At the r2SCAN+U level, Ni5SbP6O24 in R3, No. 146 shows an energy separation to the next valence band of the same spin of 0.00 eV.
According to r²SCAN, Tl2Ni2NpS4 in C2/m has an energy separation to the next valence band of the same spin of 0.06 eV.
According to r²SCAN, TcRb3O3 in Cmcm, No. 63 has an energy separation to the next valence band of the same spin of 0.16 eV.
At the r²SCAN level, PtCu2Y2Ra3O10 in C2/m, No. 12 shows an energy separation to the next valence band of the same spin of 0.09 eV.
At the r2SCAN+rVV10 level, ReRb2Br5Cl in I4mm, No. 107 shows an energy separation to the next valence band of the same spin of 0.18 eV.
At the r2SCAN+U level, Mn2LuO5 in Pbam, No. 55 shows an energy separation to the next valence band of the same spin of 0.00 eV.
At the r2SCAN+rVV10 level, Np2RbCs3Te6 in C2/m, No. 12 shows an energy separation to the next valence band of the same spin of 0.08 eV.
According to r2SCAN+U, InGeMoO6 in P42nm, No. 102 has an energy separation to the next valence band of the same spin of 0.46 eV.
At the r²SCAN level, La2CuTiO6 in P21/c shows an energy separation to the next valence band of the same spin of 0.00 eV.
At the r2SCAN+U level, MnCuLiCl6 in P42nm, No. 102 shows an energy separation to the next valence band of the same spin of 0.16 eV.
According to r2SCAN+rVV10, Ca2(O2)Br3 in C2/m has an energy separation to the next valence band of the same spin of 0.09 eV.
According to r2SCAN+U, TiBa2O3F in P4/nmm, No. 129 has an energy separation to the next valence band of the same spin of 0.00 eV.
According to r2SCAN+rVV10, Co3Rb2Se4 in Fmmm, No. 69 has an energy separation to the next valence band of the same spin of 0.00 eV.
At the r²SCAN level, Cu6La2CaBa3O13 in Cm, No. 8 shows an energy separation to the next valence band of the same spin of 0.02 eV.
According to r2SCAN+U, bismuth chromite (BiCrO3) in R-3c, No. 167 has an energy separation to the next valence band of the same spin of 0.28 eV.
According to r2SCAN+rVV10, PuErRb2Te4 in P2/m, No. 10 has an energy separation to the next valence band of the same spin of 0.09 eV.